Cu1 Fe2 La6 (space group Immm, orthorhombic) by r2SCAN -> E_above_hull 122 meV atom⁻¹, cohesive energy per atom 4.01 eV atom⁻¹, DOS at E_F 0.86 per eV per atom, γ_bare 18.18 mJ/(mol K²), density ρ 6.50 g/cm^3
Hf1 Mg1 Pd1 Pt1 (space group F-43m, cubic) by r2SCAN -> E_above_hull 51 meV atom⁻¹, cohesive energy per atom 5.38 eV atom⁻¹, DOS at E_F 0.49 per eV per atom, γ_bare 4.60 mJ/(mol K²), density ρ 12.36 g/cm^3, heat of formation with spin-orbit effects included -0.911 eV atom⁻¹
Mo2GaC MAX phase, (10-10) facet, 5.3 Å film by PBEsol+DMFT -> Sommerfeld constant 14.512 mJ/(mol K²)
Mg1 Ni3 Sc4 (space group Im-3m, cubic) by PET-OMAD-S (machine-learned potential) -> direction-averaged CLTE at room temperature 14.68 ×10⁻⁶ K⁻¹, Grüneisen γ(300 K) 1.749, isobaric heat capacity at room temperature 191.28 J/(mol K), entropy at 298.15 K 269.92 J/(mol K)
Cd1 Hg2 (space group I4/mmm, tetragonal) by r2SCAN -> E_above_hull 8 meV atom⁻¹, cohesive energy per atom 0.66 eV atom⁻¹, DOS at E_F 0.28 per eV per atom, γ_bare 1.95 mJ/(mol K²), density ρ 11.92 g/cm^3, heat of formation with spin-orbit effects included -0.017 eV atom⁻¹
Ni5Al3 (space group Cmmm) by PBEsol+DMFT -> Sommerfeld constant 12.376 mJ/(mol K²)
Ge1 K1 N1 O1 (space group Pca21, orthorhombic) by r2SCAN -> vibrational contribution to the entropy at 50 K 6.0 J/(mol K), vibrational contribution to the entropy at 100 K 24.0 J/(mol K), vibrational contribution to the entropy at 200 K 59.2 J/(mol K), vibrational contribution to the entropy at 298 K 87.2 J/(mol K), vibrational contribution to the entropy at 600 K 146.8 J/(mol K), vibrational contribution to the entropy at 1000 K 195.2 J/(mol K)
Al1 Bi1 Ni2 Zr2 (space group I-42d, tetragonal) by r2SCAN -> vibrational contribution to the entropy at 50 K 13.2 J/(mol K), vibrational contribution to the entropy at 100 K 53.4 J/(mol K), vibrational contribution to the entropy at 200 K 129.0 J/(mol K), vibrational contribution to the entropy at 298 K 182.4 J/(mol K), vibrational contribution to the entropy at 600 K 283.2 J/(mol K), vibrational contribution to the entropy at 1000 K 358.8 J/(mol K)
B4 Cr1 (space group Immm, orthorhombic) by PBEsol+DMFT -> Sommerfeld constant 1.305 mJ/(mol K²)
PtCu5Au2 (space group I4/mmm) by r2SCAN -> E_above_hull 18 meV atom⁻¹, cohesive energy per atom 4.09 eV atom⁻¹, DOS at E_F 0.27 per eV per atom, γ_bare 5.12 mJ/(mol K²), density ρ 13.89 g/cm^3, heat of formation with spin-orbit effects included -0.091 eV atom⁻¹
Pt1 Ru1 W1 (space group P4/nmm, tetragonal), on the lattice of WPtCu by PBEsol+DMFT -> Sommerfeld constant 6.045 mJ/(mol K²)
WTiSiC3 (space group P3m1) by PBEsol+DMFT -> Sommerfeld constant 7.146 mJ/(mol K²)
C1 Ce2 Si2 Tc2 (space group C2/m, monoclinic) by r2SCAN -> E_above_hull 0.0 meV atom⁻¹, cohesive energy per atom 6.03 eV atom⁻¹, DOS at E_F 0.77 per eV per atom, γ_bare 12.67 mJ/(mol K²), density ρ 7.02 g/cm^3
As4 Ni1 Pd3 Sr2 (space group P-4m2, tetragonal) by r2SCAN -> E_above_hull 51 meV atom⁻¹, cohesive energy per atom 3.97 eV atom⁻¹, DOS at E_F 0.53 per eV per atom, γ_bare 12.6 mJ/(mol K²), density ρ 7.28 g/cm^3
skutterudite CeFe4P12 by r2SCAN -> constant-volume heat capacity at 50 K 26 J/(mol K), constant-volume heat capacity at 100 K 116 J/(mol K), constant-volume heat capacity at 200 K 279 J/(mol K), constant-volume heat capacity at 298 K 347 J/(mol K), constant-volume heat capacity at 600 K 403 J/(mol K), constant-volume heat capacity at 1000 K 416 J/(mol K)
TiCo7 (space group Fm-3m) by PBEsol+DMFT -> Sommerfeld constant 62.752 mJ/(mol K²)
Fe9 O10 (space group P-1, triclinic) by harmonic phonons (r2SCAN+U, with PBEsol+U's Born charges) -> vibrational entropy at 298 K (r2SCAN+U) 395 J/(mol K), harmonic lattice specific heat at T = 298 K at the r²SCAN+U level 391 J/(mol K), min ω_ph(q) over cell-doubling q (r2SCAN+U, < 0 if imaginary) 77 cm-1, r2SCAN+U top-to-bottom frequency ratio of the first phonon gap (1 if gapless) 1, r2SCAN+U maximum zone-center phonon frequency without the nonanalytic correction 547 cm-1, imaginary soft-mode frequency from r2SCAN with a Hubbard U correction (most negative value, 0 if none) 0 cm-1
Ag1 Br6 Ni1 (space group P-1, triclinic) by r2SCAN+U+rVV10 -> E_above_hull 145 meV atom⁻¹, DOS at E_F 0.17 per eV per atom, γ_bare 3.20 mJ/(mol K²), density ρ 4.81 g/cm^3
Ag2 Ni1 O2 Se2 Sr2 (space group I4/mmm, tetragonal), (100) facet, 5.9 Å film by PBEsol+DMFT -> Sommerfeld constant 4.032 mJ/(mol K²)
Ag3 Co1 Zr4 (space group P4/mmm, tetragonal) by PBEsol+DMFT -> Sommerfeld constant 29.368 mJ/(mol K²)
As1 Ge1 Ni1 Zr1 (space group P4/nmm, tetragonal), at 8 GPa by PBEsol+DMFT -> Sommerfeld constant 7.944 mJ/(mol K²)
Al1 Nb3 (space group P4/mmm, tetragonal) by PBEsol+DMFT -> Sommerfeld constant 7.420 mJ/(mol K²) [observed: Al1 Nb3 (A15, Pm-3n): Sommerfeld coefficient 36 mJ/(mol K²)]
Sr6InGa2 (space group Immm) by r2SCAN -> E_above_hull 35 meV atom⁻¹, cohesive energy per atom 2.44 eV atom⁻¹, DOS at E_F 0.71 per eV per atom, γ_bare 15.03 mJ/(mol K²), density ρ 3.73 g/cm^3
Mo1 Ti1 (space group Cmmm, orthorhombic) by r2SCAN -> E_above_hull 55 meV atom⁻¹, cohesive energy per atom 5.22 eV atom⁻¹, DOS at E_F 1.09 per eV per atom, γ_bare 5.14 mJ/(mol K²), density ρ 7.55 g/cm^3
Au1 Pd9 V2 (space group P4/mmm, tetragonal) by r2SCAN -> E_above_hull 0.0 meV atom⁻¹, cohesive energy per atom 4.37 eV atom⁻¹, DOS at E_F 0.89 per eV per atom, γ_bare 25.2 mJ/(mol K²), density ρ 11.7 g/cm^3, heat of formation with spin-orbit effects included -0.233 eV atom⁻¹
Al2 Fe3 Ga1 (space group P4/mmm, tetragonal) by PBEsol+DMFT -> Sommerfeld constant 36.654 mJ/(mol K²)
Al4 Br4 La5 (space group I4/mcm, tetragonal) by r2SCAN+rVV10 -> E_above_hull 0.0 meV atom⁻¹, cohesive energy per atom 4.51 eV atom⁻¹, DOS at E_F 0.48 per eV per atom, γ_bare 14.7 mJ/(mol K²), density ρ 5.39 g/cm^3
As1 Ga1 Se1 Si1 (space group P3m1, trigonal) by r2SCAN+rVV10 -> vibrational contribution to the entropy at 50 K 14.4 J/(mol K), vibrational contribution to the entropy at 100 K 41.6 J/(mol K), vibrational contribution to the entropy at 200 K 89.2 J/(mol K), vibrational contribution to the entropy at 298 K 123.2 J/(mol K), vibrational contribution to the entropy at 600 K 189.2 J/(mol K), vibrational contribution to the entropy at 1000 K 239.2 J/(mol K)
Ca1 Zn5 (space group P6/mmm, hexagonal) by r2SCAN -> specific heat capacity at room temperature 0.410 J/g·K, electronic contribution to the heat capacity 1.2 J/(mol K)
Cr1 In1 Te2 (space group R3m, rhombohedral) by r2SCAN+rVV10 -> E_above_hull 62 meV atom⁻¹, cohesive energy per atom 3.21 eV atom⁻¹, DOS at E_F 0.24 per eV per atom, γ_bare 2.28 mJ/(mol K²), density ρ 6.45 g/cm^3, heat of formation with spin-orbit effects included -0.350 eV atom⁻¹
NiZrSnO6 (space group P321) by PET-MAD, harmonic, on a structure that the potential relaxed and DFT didn't -> MLIP ratio of the top to the bottom of the first phonon gap (1 if gapless) 1.1, E_ZP (ML potential) 72.9 meV atom⁻¹, MLIP vibrational entropy S_vib at 298 K 149.4 J/(mol K)
Cu1 Nb2 Pd1 (space group P4/mmm, tetragonal) by r2SCAN -> E_above_hull 69 meV atom⁻¹, cohesive energy per atom 5.33 eV atom⁻¹, DOS at E_F 0.65 per eV per atom, γ_bare 6.08 mJ/(mol K²), density ρ 9.55 g/cm^3